First-principles data

Within r2SCAN, LiY2AlO (P4/mmm, #123) is found to have a cell volume V (5 atoms) of 92.95 Å³.